At the r2SCAN+rVV10 level, tetragonal EuBi3O4Cl3 (I4mm) shows a unit cell volume of 408.5 Å³ and a number of formula units Z of 2.
According to DFT (r2SCAN), hexagonal Nb-Ru-Ag compound Nb2RuAg3 (P6_3/mmc) has a unit cell volume (12 atoms) of 206.0 Å³.
According to DFT (r2SCAN), rhombohedral La-Ni-Pt-Ga compound LaNiPtGa (R3m) has a unit cell volume (hexagonal axes) of 237.0 Å³ and a number of atoms in the cell of 12.
According to r2SCAN+rVV10, monoclinic La4GeBiS2 (P2/m) has a unit cell volume (8 atoms) of 235.5 Å³.
According to HSE06+D3, triclinic H2InCl5 (P1) has a unit cell volume (8 atoms) of 214.5 Å³.
According to PET-OMat-S (machine-learned potential), V15Cr (Cmmm) has a unit cell volume (Z = 2) of 425.8 Å³ and a volume per atom of 13.31 Å³.
At the DFT (r2SCAN) level, Na3OsN3 (Cmcm) shows a unit cell volume (28 atoms) of 446.0 Å³.
At the HISS level, tetragonal Sc2PSb (P4/mmm) shows a unit cell volume (4 atoms) of 88.31 Å³.
At the DFT (PBEsol) level, SrPd2Pt3 (P6/mmm) shows a unit cell volume of 108.8 Å³ and a number of formula units Z of 1.
At the MACE-MPA-0 (machine-learned potential) level, bcc Fe (Im-3m) shows a unit cell volume of 23.80 Å³ and a number of atoms in the cell of 2.
According to DFT (r2SCAN), RhSn4 (R-3m) has a unit cell volume (hexagonal axes) of 729.9 Å³ and a number of formula units Z of 6.
According to SevenNet-l3i5 (machine-learned potential), tetragonal AlHf2NbO8 (aluminum hafnium niobium oxide) (I-4) has a unit cell volume of 258.1 Å³ and a number of formula units Z of 2.